First-principles data

Al3Ba3Ga2 (P6_3/mmc)
functional: r2SCAN
magnetic moment: 0.00 μB/formula unit

Ga6NbZr (P4/mmm)
functional: r2SCAN
magnetic moment: 0.00 μB/formula unit

CoHoO3 (Pnma)
functional: r2SCAN
remark: 4f moments left out
magnetic moment: 0.00 μB/formula unit

Nb4O7Sr2 (I4/mmm)
functional: r2SCAN
magnetic moment: 0.00 μB/formula unit

LaO4Pa (P4/mmm)
functional: HSE06
magnetic moment: 0.00 μB/formula unit

Fe17Mn12 (I-43m)
functional: r2SCAN
magnetic moment: 45.80 μB/formula unit

CuS4TaTi (Imma)
functional: r2SCAN
magnetic moment: 0.00 μB/formula unit

FeO8RbS2 (P-3m1)
functional: r2SCAN
magnetic moment: 0.00 μB/formula unit

GeSi3Te4 (Pm-3m)
functional: r²SCAN+rVV10
magnetic moment: 0.00 μB/formula unit

double perovskite CuO6Sr2Te
functional: r2SCAN
magnetic moment: 0.00 μB/formula unit

Co3Ge2S2 (R-3m)
functional: PBEsol
magnetic moment: 0.44 μB/formula unit

Al5CrY (P4/mmm)
functional: r2SCAN
magnetic moment: 2.87 μB/formula unit

O4RuS (Cmcm)
functional: r2SCAN
magnetic moment: 0.00 μB/formula unit

CaCl2O5Ta2 (I4/mmm)
functional: r²SCAN+rVV10
magnetic moment: 0.00 μB/formula unit

B3MgSc (R-3m)
functional: r²SCAN+rVV10
magnetic moment: 0.00 μB/formula unit

NbS4 (P2/m)
functional: r²SCAN+rVV10
magnetic moment: 0.00 μB/formula unit

Al5GeNa (Amm2)
functional: r²SCAN+rVV10
magnetic moment: 0.00 μB/formula unit

Al3MnRh2 (P4/mmm)
functional: PBEsol
magnetic moment: 1.64 μB/formula unit

AgNbRb2Se4 (Fddd)
functional: r²SCAN+rVV10
magnetic moment: 0.00 μB/formula unit

RbGaBr3 (P21/c)
functional: r²SCAN+rVV10
magnetic moment: 0.00 μB/formula unit

Ag2MgTe2 (P-3m1)
functional: r²SCAN+rVV10
magnetic moment: 0.00 μB/formula unit

RuOsS4 (P21/c)
functional: rev-vdW-DF2
magnetic moment: 0.00 μB/formula unit

O3PbPt (Cmcm)
functional: r2SCAN
magnetic moment: 0.00 μB/formula unit

antifluorite GeMg2
functional: HSEsol
magnetic moment: 0.00 μB/formula unit